Crystal; Space group; System; Method; Result
Sr3TiAl2O9; P-3m1; Zn substituting for Al, 1 in 6; HSE06; N(E) within ~0.4 eV of EF 0.496 states/eV per atom
scandium hafnium vanadium oxide ScHfV2O6; P1; -; r2SCAN+U shifted to the HSE06 gap; "principal refractive index at 589 nm (axis inclined 42° to c) 1.96; refractive index for 589 nm light polarised at an angle of 43° to the a-axis 2.00; refractive index n along b* at 589 nm 2.14"